First-principles data

Within r²SCAN+D4, sodalite-type Mg₄P₆N₁₂S is found to have a cell volume of 563.5 Å³ and a number of formula units Z of 2.
Zn8Se3Te5 (space group P3m1) was studied in r2SCAN, where its unit-cell volume equals 422.0 Å³, its number of atoms in the cell equals 16 and its volume per atom equals 26.38 Å³.